Task: estimate the HSE06 result for triclinic CsHSe (space group P-1, triclinic).
Answer: unit cell volume 210.5 Å³ and number of atoms in the cell 6